{"compound": "CrN", "space_group": "P-6m2", "method": "DFT-PBE", "total magnetic moment per formula unit [μB]": 0.00}
{"compound": "Ho5BTe4", "space_group": "I4", "method": "DFT (r2SCAN)", "remark": "4f moments left out", "total magnetic moment per formula unit [μB]": 0.00}
{"compound": "orthorhombic Cs3F5Pd", "space_group": "Cmcm", "method": "r2SCAN+rVV10", "total magnetic moment per formula unit [μB]": 0.00}
{"compound": "rhombohedral Cd2Cs2O12W3", "space_group": "R3", "method": "DFT (r2SCAN)", "total magnetic moment per formula unit [μB]": 0.00}
{"compound": "cubic CrCs2I6Tl", "space_group": "Fm-3m", "method": "r2SCAN+U+rVV10", "total magnetic moment per formula unit [μB]": 0.00}
{"compound": "orthorhombic Lu2O5Ti", "space_group": "Cmcm", "method": "DFT (r2SCAN)", "total magnetic moment per formula unit [μB]": 0.00}
{"compound": "trigonal CoGa2GeNi", "space_group": "P3m1", "method": "DFT (r2SCAN)", "total magnetic moment per formula unit [μB]": 0.00}
{"compound": "trigonal CaCuI", "space_group": "P-3m1", "method": "rev-vdW-DF2", "total magnetic moment per formula unit [μB]": 0.00}
{"compound": "ScCuAl", "space_group": "Amm2", "method": "DFT (r2SCAN)", "total magnetic moment per formula unit [μB]": 0.00}
{"compound": "Ta7PtB8", "space_group": "Pmmn", "method": "DFT (r2SCAN)", "total magnetic moment per formula unit [μB]": 0.00}
{"compound": "orthorhombic Fe2O5P", "space_group": "Imma", "method": "PBEsol+U", "total magnetic moment per formula unit [μB]": 0.00}
{"compound": "hexagonal AsTlZn", "space_group": "P6_3/mmc", "method": "r2SCAN+rVV10", "total magnetic moment per formula unit [μB]": 0.00}
{"compound": "tetragonal AlCuLi4Si2", "space_group": "P-4m2", "method": "r2SCAN+rVV10", "total magnetic moment per formula unit [μB]": 0.00}
{"compound": "tetragonal CsITe3", "space_group": "P4/nmm", "method": "DFT (r2SCAN)", "total magnetic moment per formula unit [μB]": 0.00}
{"compound": "tetragonal Mn3Nb2Ti", "space_group": "P4/mmm", "method": "DFT-PBEsol", "total magnetic moment per formula unit [μB]": 0.26}
{"compound": "V7SnO12", "space_group": "P1", "method": "PBE+U", "remark": "another spin order may be lower", "total magnetic moment per formula unit [μB]": 1.0}